Simulation summary

InS (space group Pnnm, orthorhombic), point defect Ge_In, 1 out of 16 / HSE06 hybrid DFT / computed maximum gap around the Fermi energy: 1.163 eV / computed HOMO-LUMO energy gap ΔE_HL: 0.000 eV; vs lab value: undoped InS (β, orthorhombic, Pnnm): band gap = 2.07 eV (indirect)
In0.1875Al0.8125As0.875Sb0.125/In0.375Al0.5625Ga0.0625As interface, pseudomorphic on InP(001) / HSE06+SOC / CBM of In0.375Al0.5625Ga0.0625As relative to In0.1875Al0.8125As0.875Sb0.125: -0.240 eV / VBM of In0.1875Al0.8125As0.875Sb0.125 relative to In0.375Al0.5625Ga0.0625As: 0.043 eV / computed band gap E_g of In0.1875Al0.8125As0.875Sb0.125: 1.677 eV / computed band gap E_g of In0.375Al0.5625Ga0.0625As: 1.480 eV
MnGa2TeS3 (space group P1, triclinic) / r2SCAN and HSE06 (remark: signs depend on the cell's orientation) / piezoelectric constant e11: -0.07 C/m2 / piezoelectric constant e12: -0.01 C/m2 / piezoelectric constant e13: -0.04 C/m2 / piezoelectric constant e14: 0.05 C/m2 / piezoelectric constant e15: 0.02 C/m2 / piezoelectric constant e16: -0.01 C/m2
Cu2Al2TeS3 (space group C2, monoclinic) / r2SCAN meta-GGA / maximum polar LO phonon wavenumber: 469 1/cm
Na3Bi2USe6 (space group C2/m, monoclinic) / r2SCAN+rVV10 / electron effective mass for density of states calculations: 1.4 m_e / effective density of states in the conduction band at 300 K: 4.2e+19 cm⁻³ / separation between the lowest conduction band and the next one of the same spin: 0.22 eV / hole effective mass m_h*: 43 m_e / density of states effective mass of holes: 17 m_e / effective density of states in the valence band at 300 K: 1.8e+21 cm⁻³
La3Rh (space group Pnma, orthorhombic) / r2SCAN meta-GGA / ω_p: 1.96 eV / Fermi-surface rms average of v_F: 2.14 ×10⁵ m/s / ρλ: 29.6 ×10⁻¹⁶ Ω m² / minimum plasma frequency: 1.85 eV / ω_p,max: 2.04 eV / resistivity scaling figure of merit ρλ for the best axis: 28.4 ×10⁻¹⁶ Ω m²
Sr4Bi2O (space group I4/mmm), (101) surface, ending in half a plane of SrO over Sr / r2SCAN+rVV10 / E_surf: 0.78 J/m²
Ta3Pd2Pt2 (space group Cmmm, orthorhombic) / r2SCAN meta-GGA / resistivity–mean free path product along the worst axis: 34.9 ×10⁻¹⁶ Ω m²
BaMn3Ge2 (space group P63/mmc, hexagonal) / r2SCAN meta-GGA / fractional change in magnetic moment per fractional change in volume: 0.46 / bulk modulus: 56.6 GPa
hexagonal BaTiO3, point defect Nb_Ti, 2a site at (0, 0, 0) / r2SCAN with HSE06 band edges (remark: further charges may be stable; The perfect crystal gains by a distortion that a defect or a carrier set off in another calculation, so it is probably unstable at 0 K, and these numbers are for the undistorted form) / no. of unpaired e⁻ (charge +1): 0.00 / no. of unpaired e⁻ (charge 0): 1
Ta4Cr3Mn (space group P4/mmm, tetragonal) / r2SCAN meta-GGA / elastic shear modulus: 97.2 GPa / Young's modulus of elasticity: 254 GPa / Poisson's ratio ν: 0.31 / mass per unit volume: 13.2 g/cm^3 / bulk modulus: 218 GPa / elastic anisotropy index Aᵁ: 0.32
ZrSnF6 (space group Fm-3m) / r2SCAN meta-GGA / minimum zirconium–fluorine bond distance d_min: 2.02 Å / minimum tin–fluorine bond distance d_min: 2.40 Å
Y8Si5As (space group I-4, tetragonal) / r2SCAN meta-GGA / Y 4d PDOS at E_F (states/eV/Y atom): 1.18 / Si 3p PDOS at E_F (states/eV/Si atom): 0.093 / As 4s PDOS at E_F (states/eV/As atom): 0.010 / As 4p PDOS at E_F (states/eV/As atom): 0.067
LiIn(CO3)2 (space group R-3, rhombohedral) / r2SCAN meta-GGA / convex hull distance ΔE_hull: 0.0 meV/atom / atomization energy per atom: 5.38 eV atom⁻¹ / mass per unit volume: 4.05 g/cm^3
VMnFe (space group P3m1, trigonal) / r2SCAN meta-GGA / mean interband ε″ (800–2500 nm): 37
trirutile LiFe2F6 (space group P42nm, tetragonal), T = 300 K / r2SCAN+U / median heat-carrier MFP: 12 nm / median group velocity v_g of the heat carriers: 2.7 km s⁻¹ / median relaxation time of heat-carrying phonons: 3.8 ps
Sc3Ni6Al2 (space group Im-3m, cubic) / r2SCAN meta-GGA / ħω_p: 2.3 eV / rms Fermi velocity: 0.23 ×10⁶ m/s / electronic density of states N(E_F) for both spin directions: 0.53 per eV per atom / λ_e-ph: 0.23 / transport electron-phonon coupling constant: 0.23 / energy below which phonons contribute 50% of the transport coupling constant λ_tr: 22 meV
Th4CmO10 (space group I4/mmm, tetragonal) / r2SCAN meta-GGA / Cm 5f orbital occupancy per atom: 6.8 / ε_5f − E_VBM (Cm, occupied states): -1.73 eV / O 2p PDOS per atom integrated over occupied states: 4.7 / occupied O 2p band centre relative to the VBM: -1.90 eV
Ca5Cu2Sn5 (space group Immm) / r2SCAN meta-GGA / perceptual lightness L*: 74 / redness (a*): 0.00 / CIELAB yellow-blue coordinate b*: -5 / C*: 5
Pd5Se (space group C2/m, monoclinic) / r2SCAN meta-GGA / pressure coefficient dω/dp of the highest optical phonon: 2.8 cm-1/GPa / −∂ln ν/∂ln V for the topmost phonon mode: 2.07 / minimum mode Grüneisen parameter for frequencies at or above 50 cm-1: 1.7 / bulk modulus: 156 GPa
KIF2 (space group R-3m, rhombohedral) / r2SCAN meta-GGA / hole effective mass in the ab plane: 1.7 m_e / c-axis hole mass m_h,c: 18 m_e
La2Rh4CuP3 (space group P-4m2, tetragonal) / r2SCAN meta-GGA / La-site V_zz: 1.42 ×10²¹ V/m² / η of the EFG at La: 0.95 / absolute value of eQV_zz/h at the lanthanum nucleus: 7.07 MHz / highest La NQR frequency: 1.37 MHz / Cu-site V_zz: 0.69 ×10²¹ V/m² / η of the EFG at Cu: 0.00
Co2IrSb6 (space group P-31m, trigonal) / r2SCAN meta-GGA / compression modulus: 105 GPa
Ti2Fe3Ge (space group P63/mmc, hexagonal) / r2SCAN meta-GGA / Ge-site V_zz: -6.01 ×10²¹ V/m² / η of the EFG at Ge: 0.00 / absolute value of eQV_zz/h at the germanium nucleus: 28.5 MHz / highest Ge NQR frequency: 4.75 MHz